CoCu2 (Fm-3m)
functional: r²SCAN
conventional cell volume (12 atoms): 169.1 Å³

HgCs2Se (Fm-3m)
functional: GGA-PBE
conventional cell volume (Z = 4): 672.5 Å³
volume per atom: 42.03 Å³

InAu12Ag3 (P-6m2)
functional: r²SCAN
conventional cell volume: 282.9 Å³
number of formula units Z: 1
volume per atom: 17.68 Å³

ordered Mg0.8Zn0.2Se (R3m)
functional: GGA-PBEsol
conventional cell volume (hexagonal axes): 761.1 Å³
number of atoms in the cell: 30

Zn2AuLuY2 (P-3m1)
functional: PET-OMat-S (machine-learned potential)
conventional cell volume (6 atoms): 135.1 Å³

Tl2HgSiPo4 (I-42m)
functional: r2SCAN+rVV10
conventional cell volume (16 atoms): 529.3 Å³

zinc-blende BP (F-43m)
functional: PBE+D3(BJ)
conventional cell volume (Z = 4): 93.57 Å³

Ag5Al2 (P-1)
functional: r²SCAN
conventional cell volume: 116.2 Å³
number of atoms in the cell: 7
volume per atom: 16.60 Å³

TiOF2 (I4cm)
functional: r²SCAN
conventional cell volume (16 atoms): 222.7 Å³
volume per atom: 13.92 Å³

AlSc2 (P6_3/mmc)
functional: rev-vdW-DF2
conventional cell volume: 125.4 Å³
number of formula units Z: 2

K2ScO6Cl (Fm-3m)
functional: HSE
conventional cell volume: 438.0 Å³
number of atoms in the cell: 40

SnH4 (C2/c)
functional: r2SCAN+D3(BJ)-ATM
conventional cell volume: 303.6 Å³
number of formula units Z: 4

InAg2Sc (Fm-3m)
functional: r²SCAN
conventional cell volume (Z = 4): 306.1 Å³
volume per atom: 19.13 Å³

EuAuIn2 (Cmcm)
functional: GGA-PBE
conventional cell volume (16 atoms): 402.6 Å³
volume per atom: 25.16 Å³

SnPt2Sb2Te (P2_1)
functional: r2SCAN+rVV10
conventional cell volume: 274.1 Å³
number of formula units Z: 2

WMoN2 (Pmm2)
functional: MACE-MPA-0 (machine-learned potential)
conventional cell volume: 39.45 Å³
number of atoms in the cell: 4
volume per atom: 9.862 Å³

TiHfGeO6 (P2_1/c)
functional: r²SCAN
conventional cell volume: 365.8 Å³
number of formula units Z: 4
volume per atom: 10.16 Å³

WPtSe4 (P312)
functional: r2SCAN+rVV10
conventional cell volume: 1600 Å³
number of atoms in the cell: 72
volume per atom: 22.22 Å³

Ni9Hf2Mg (R-3m)
functional: r²SCAN
conventional cell volume (hexagonal axes): 443.2 Å³
number of atoms in the cell: 36

Cr3Mo4 (I4/mmm)
functional: PET-OMat-S (machine-learned potential)
conventional cell volume: 196.9 Å³
number of formula units Z: 2

Ga2Au2SiO4 (P-3m1)
functional: r²SCAN
conventional cell volume (9 atoms): 115.3 Å³

KNaPtAs2 (Cmcm)
functional: r²SCAN
conventional cell volume: 491.8 Å³
number of formula units Z: 4

Rh2RuLaB (P4/mmm)
functional: OFR2
conventional cell volume: 76.00 Å³
number of formula units Z: 1
volume per atom: 15.20 Å³

HfPtAl (P63/mmc)
functional: r²SCAN
conventional cell volume (Z = 4): 204.7 Å³

IrSi2 (Fm-3m)
functional: r²SCAN
conventional cell volume: 182.8 Å³
number of formula units Z: 4

Pd (Fm-3m)
functional: GGA-PBE
conventional cell volume (4 atoms): 61.78 Å³

AgCu3 (R-3m)
functional: PET-OMat-S (machine-learned potential)
conventional cell volume (hexagonal axes): 323.5 Å³
number of formula units Z: 6

RbOH·H2O (Cmc2_1)
functional: GGA-PBE
conventional cell volume (Z = 4): 296.4 Å³

Sn4AlInC2 (P-6m2)
functional: r²SCAN
conventional cell volume: 159.0 Å³
number of formula units Z: 1

AgLa4C (C2/c)
functional: r²SCAN
conventional cell volume: 690.7 Å³
number of atoms in the cell: 24

rock-salt ZrS (Fm-3m)
functional: MACE-MPA-0 (machine-learned potential)
conventional cell volume (8 atoms): 143.6 Å³
volume per atom: 17.95 Å³

GaBaSi (P4/nmm)
functional: r²SCAN
conventional cell volume (6 atoms): 167.0 Å³